Simulation summary

Formula & Symmetry & System & Theory & Remark & Result \\
\hline
Nb$_{2}$N$_{3}$ & Pnma, #62 & - & a learned potential, on slabs that it relaxed and DFT didn't & - & mean surface energy of the equilibrium shape, from slabs that a learned potential relaxed and DFT didn't 2.22 J/m²; share of the equilibrium shape on its main form of face, from slabs that a learned potential relaxed and DFT didn't 28 %; flatness of the equilibrium shape, from slabs that a learned potential relaxed and DFT didn't 1.11; elongation of the equilibrium shape, from slabs that a learned potential relaxed and DFT didn't 1.03; sphericity of the equilibrium shape, from slabs that a learned potential relaxed and DFT didn't 0.93 \\
Pd4Pt4Cu & I4/mmm & - & DFT (r2SCAN) & - & quadrupole coupling size (Cu) 3.97 MHz; highest NQR line (Cu) 1.98 MHz \\
Sc$_{4}$CoIr$_{2}$ & R-3m, #166 & - & DFT (r2SCAN) & metallic, and in good metals electrons carry most of the heat & bulk over shear modulus 2.46; longitudinal sound speed 4.72 km/s; transverse sound speed 2.43 km/s; mean sound speed 2.72 km/s; Debye temperature 307 K; minimum lattice thermal conductivity 0.77 W/(m K) \\
Ti$_{3}$NbCu$_{2}$ & P4/mmm, #123 & - & PET-MAD-S 1.6 (machine-learned potential) & - & elastic constant C44 68.22 GPa; Poisson's ratio (Hill average) 0.373 \\
Y$_{4}$SiCSb & Cmcm, #63 & - & DFT (r2SCAN) & - & interband ε2 (3 eV) 12; interband ε2 (5 eV) 8.2 \\
TiPtS$_{2}$Se$_{2}$ & Pm, #6 & neutral V$_{\mathrm{Pt}}$ center, 24-atom cell, from the pure elements & rVV10 & - & formation energy 2.07 eV \\
TaIr$_{2}$Cu & I4/mmm, #139 & Ru$_{\mathrm{Ir}}$ center, 1 in 16 & DFT-PBEsol & - & substitution energy 0.80 eV \\
Rh$_{2}$Ni$_{3}$ & Immm, #71 & +1.5% biaxial strain in the (001) plane & DFT (r2SCAN) & - & theoretical band gap 0.00 eV \\
YCu3Te3 & R-3 & - & r²SCAN with the gap of HSE06, with independent particles & - & highest principal refractive index at 1310 nm 3.50 \\
MnZrF6 & R-3 & - & r²SCAN+U and HSE06 & - & highest polar longitudinal frequency 635 cm-1 \\
LaY$_{2}$Co$_{2}$B$_{2}$N$_{3}$ & I4/mmm, #139 & - & DFT (r2SCAN) & - & bulk modulus 178 GPa \\
La$_{5}$AgIn$_{4}$ & P4/mmm, #123 & - & DFT (r2SCAN) & - & electrons per atom (filled shells, La 5d) 2.2; band centre from the Fermi level (filled shells, La 5d) -1.69 eV; electrons per atom (filled shells, La 4f) 0.1; band centre from the Fermi level (filled shells, La 4f) -1.03 eV; electrons per atom (filled shells, Ag 4d) 9.7; band centre from the Fermi level (filled shells, Ag 4d) -5.00 eV \\